* ScMg2Pt in Cmcm: r2SCAN energy of formation -0.70 eV/atom
* NbPtNi4 in F-43m, No. 216: r2SCAN energy of formation -0.36 eV/atom